First-principles data

LAK predicts that Ir (iridium) (Im-3m) (remark: doubtful) has a unit cell volume of 31.44 Å³ and a number of atoms in the cell of 2.
r²SCAN+D3(BJ)-ATM predicts that Y<sub>5</sub>N (R-3m) has a unit cell volume (hexagonal axes, Z = 3) of 478.7 Å³ and a volume per atom of 26.59 Å³.
r²SCAN gives YAgSe<sub>2</sub> (P-3m1) a unit cell volume of 96.39 Å³, a number of formula units Z of 1 and a volume per atom of 24.10 Å³.
PET-OMat-S (machine-learned potential) predicts that YIr<sub>3</sub>AlB (P6<sub>3</sub>/mmc) has a unit cell volume of 186.1 Å³ and a number of formula units Z of 2.
PET-OMat-S+D3(BJ) (machine-learned potential) gives InGa<sub>3</sub>S<sub>4</sub> (P3m1) a unit cell volume of 180.3 Å³, a number of formula units Z of 1 and a volume per atom of 22.54 Å³.
r²SCAN+D3(BJ)-ATM predicts that BaI<sub>2</sub>O<sub>6</sub> (C2/c) has a unit cell volume of 656.2 Å³, a number of formula units Z of 4 and a volume per atom of 18.23 Å³.
vdW-DF2 gives Zr<sub>3</sub>C<sub>2</sub>Si (P6<sub>3</sub>/mmc) a unit cell volume (Z = 2) of 192.9 Å³.
r²SCAN+U gives HgCrSiF<sub>6</sub> (P4/m) a unit cell volume of 156.5 Å³, a number of atoms in the cell of 9 and a volume per atom of 17.39 Å³.